## AlCuNiZr (P6₃mc)
r2SCAN results
shortest Ni–Al distance: 2.46 Å
shortest Cu–Al distance: 2.52 Å
shortest Zr–Cu distance: 2.66 Å

## CoCrO4 (Pnma)
r2SCAN+U results
shortest Cr–O distance: 1.61 Å
shortest Co–O distance: 1.99 Å